First-principles data

formula & space group & functional & result \\
\hline
C19H13BrO3S & P-1 & r2SCAN+rVV10 shifted to the HSE06 gap & refractive index for 589 nm light polarised at an angle of 27° to the a-axis 1.72; n(589 nm) at 9° from c 1.92; n (λ = 589 nm, E at 34° to b) 2.22 \\
FrKAuSb & #11 & r2SCAN+rVV10 shifted to the HSE06 gap & refractive index for 589 nm light polarised at an angle of 9° to the a-axis 2.82; n(589 nm) nearly ⊥ ab 3.80; refractive index along the b axis at 589 nm 3.82 \\
RhO(OH) & #31 & r2SCAN shifted to the HSE06 gap & n$_a$(589 nm) 2.75; refractive index along the b axis at 589 nm 2.82; refractive index n in the crystallographic c direction at λ = 589 nm 2.94 \\
AgZnCl3 & C2/c & r2SCAN+rVV10 shifted to the HSE06 gap & refractive index along the b axis at 589 nm 1.87; n(589 nm) at 25° from c 1.87; refractive index for 589 nm light polarised at an angle of 37° to the a-axis 1.89 \\
NaH$_2$Cl$_3$ & #11 & r2SCAN+rVV10 shifted to the HSE06 gap & refractive index along the b axis at 589 nm 1.55; refractive index for 589 nm light polarised at an angle of 8° to the a-axis 1.57; n(589 nm) nearly ⊥ ab 1.65 \\
LuYS$_3$ & #63 & r2SCAN shifted to the HSE06 gap & n$_a$(589 nm) 2.80; refractive index along the b axis at 589 nm 2.71; refractive index n in the crystallographic c direction at λ = 589 nm 2.68 \\
CaGdCuTeSe$_2$ & #63 & r2SCAN+rVV10 shifted to the HSE06 gap & n$_a$(589 nm) 3.01; refractive index along the b axis at 589 nm 3.00; refractive index n in the crystallographic c direction at λ = 589 nm 3.11 \\
C$_{14}$H$_{13}$BrF$_4$N$_2$O & #2 & r2SCAN+rVV10 shifted to the HSE06 gap & refractive index at 589 nm nearly parallel to a* 1.67; n (λ = 589 nm, E at 7° to b) 1.73; n(589 nm) nearly ⊥ ab 1.87 \\
C$_{22}$H$_{40}$N$_6$NiO$_2$ & #2 & r2SCAN+rVV10 shifted to the HSE06 gap & n (λ = 589 nm, E at 34° to b) 1.61; n(589 nm) at 48° from c 1.62; refractive index for 589 nm light polarised at an angle of 13° to the a-axis 1.70 \\
AuAsSe & Pca21 & r2SCAN+rVV10 shifted to the HSE06 gap & n$_a$(589 nm) 3.33; refractive index along the b axis at 589 nm 5.71; refractive index n in the crystallographic c direction at λ = 589 nm 5.94 \\
Ba$_6$AuP$_3$ & #11 & r2SCAN+rVV10 shifted to the HSE06 gap & n(589 nm) at 6° from c 2.67; refractive index along the b axis at 589 nm 3.05; refractive index at 589 nm nearly parallel to a* 3.28 \\
OsHCl$_6$ & #2 & r2SCAN+rVV10 shifted to the HSE06 gap & refractive index for 589 nm light polarised at an angle of 30° to the a-axis 2.47; n (λ = 589 nm, E at 36° to b) 2.79; n (λ = 589 nm, E at 66° to b) 3.31 \\